DFT results

With HSE06, we obtain for W2MoCl6 (space group Cmce) a calculated Eg^dir of 3.83 eV.
Calculations on FeON (space group I4/mmm) (at 300 K) with r²SCAN yield a lattice thermal conductivity (kL) of 8.8 W/m-K, a κL (isotopically pure) of 8.8 W/m-K, a phonon thermal conductivity for a grain size of 100 nm of 6.9 W/m-K, a lattice thermal diffusivity (D_lat) of 2.8 mm²/s, a ρc_v of 3.10 MJ/(m³ K) and a heat-capacity-weighted anharmonic linewidth-to-frequency ratio in percent of 4.3.
Calculations on YIn(AsO4)2 (space group I-4m2) with r²SCAN yield a net spin moment of 0.00 μB per atom.
With r²SCAN, we obtain for V3Au2 (space group I4/mmm, no. 139) a plasma frequency ωp of 3.70 eV, an rms band velocity at the Fermi level of 3.44 ×10⁵ m/s, an interconnect figure of merit ρλ of 13.2 ×10⁻¹⁶ Ω m², a minimum plasma frequency of 2.75 eV, a maximum plasma energy ħω_p of 4.09 eV and a resistivity–mean free path product along the best axis of 10.7 ×10⁻¹⁶ Ω m².
With r²SCANh, we obtain for Ba2Cu3O4Cl2 (space group I4/mmm, no. 139) a formation energy from the elements of -1.82 eV per atom.
With DD-RSH-CAM, we obtain for ScTaN2O (space group Fmmm, no. 69) a calculated minimum direct energy gap of 1.737 eV.
Calculations on FeCo5Ga6 (space group Immm, no. 71) with r²SCAN yield a calculated Eg of 0.00 eV.
With r²SCAN+rVV10, we obtain for a-SiO2-Y2O3-Al2O3 (molar ratio 72.6:17.2:10.2) (remark: a learned potential made the glass) a harmonic phonon specific heat at 500 K of 0.781 J g⁻¹ K⁻¹ and a harmonic phonon specific heat at 600 K of 0.824 J g⁻¹ K⁻¹.